PET-OMAD-S+D3(BJ) (machine-learned potential) gives C$_{8}$H$_{6}$Br$_{4}$ (space group P-1, no. 2) a cell volume of 245.7 Å³ and a number of atoms in the cell of 18.
r²SCAN+D3(BJ) gives Al$_{3}$Sb$_{2}$As (space group P3m1, no. 156) a unit cell volume (Z = 1) of 160.9 Å³.
PBEsol gives MnCoHfSi$_{2}$ (space group I-4m2, no. 119) a unit cell volume (10 atoms) of 133.7 Å³.
r2SCAN predicts that LaAu$_{3}$Ga$_{7}$ (space group R-3c, no. 167) has a volume of the unit cell (hexagonal axes) of 1239 Å³ and a number of atoms in the cell of 66.
r2SCAN predicts that Ru2InGe (space group P4/mmm) has a unit cell volume of 59.92 Å³ and a number of formula units Z of 1.
revTPSS gives Mo2GaC MAX phase (space group P63/mmc) a unit cell volume of 104.5 Å³ and a number of formula units Z of 2.
r2SCAN gives Na2DyPuO6 (space group R3) a cell volume (hexagonal axes, Z = 3) of 412.8 Å³.
r2SCAN predicts that Sr₃AsIBr₂ (space group P4/mmm) has a conventional cell volume (Z = 1) of 257.1 Å³.